Cs2F6Li2Ni in C2/m, #12; r2SCAN+U; cell volume (Z = 2) 326.3 Å³
Nb2Rh2In in I4/mmm; HSE06 (remark: doubtful: it relaxed to a cell whose proportions differ from the given one's by over 8%); cell volume 168.3 Å³; number of atoms in the cell 10